Calculations on NbNiP2 (space group Pnma) with r2SCAN yield a shear modulus of 106 GPa, a Young modulus of 267 GPa, a Poisson's ratio (μ) of 0.26, a crystal density of 6.46 g/cm3, a B of 183 GPa and a Ranganathan–Ostoja-Starzewski anisotropy index of 0.21. Measurements on it find a density of 6.25 g/cm³ (orthorhombic, directly measured density).